Within SevenNet-l3i5 (machine-learned potential), Pb2ZrCaO6 (space group F-43m) (remark: without LO-TO splitting) is found to have a highest zone-center phonon frequency of 796 cm-1. CdBeO2 (space group P-4m2) was studied in DFT (PBEsol) (remark: without LO-TO splitting), where its highest zone-center phonon frequency equals 696 cm-1. Within DFT (PBEsol), RhIr2 (space group Immm) (remark: without LO-TO splitting) is found to have a highest zone-center phonon frequency of 198 cm-1. Within HSE12, VNb3 (space group P4/mmm) (remark: without LO-TO splitting) is found to have a highest zone-center phonon frequency of 226 cm-1.